First-principles data

- orthorhombic GaAl₄Ge₃Te₄ (Pmn2₁): r²SCAN+rVV10 exfoliation energy (E_exf) 16.0 meV/Å², exfoliation energy E_exf (dispersion term omitted) 3.7 meV/Å²
- trigonal Ca₂MgS₃ (P3̄m1): r²SCAN+rVV10 volume 21.0 Å³/atom
- monoclinic Na₂PtP₂ (P2₁/c): r²SCAN+rVV10 volume 17.5 Å³/atom
- rhombohedral LiSr₃OsO₆ (R3̄c): r²SCAN+rVV10 net magnetization 0.00 μ_B/atom
- MgZnSe2 (R-3m), -1.2% uniaxial strain along [0001]: PBEsol elastic modulus C33 134.5 GPa, elastic modulus C44 34.57 GPa, strain energy Es 1.039 meV atom⁻¹, uniaxial stress (tension positive) -1.363 GPa, Poisson's ratio (Voigt–Reuss–Hill average) 0.299, isotropic aggregate VP 4.755 km/s
- tetragonal GaAl₂P₂As (I4̄m2): r2SCAN (remark: doubtful: it includes the strain energy of another functional's geometry) enthalpy of formation -0.62 eV atom⁻¹
- hexagonal Mn₂PdTe₃ (P6̄m2): r²SCAN+rVV10 enthalpy of formation -0.45 eV atom⁻¹
- aluminum, -0.5% uniaxial strain parallel to [110]: MEAM (force field) strain energy Es 0.106 meV atom⁻¹, uniaxial stress (tension positive) -0.410 GPa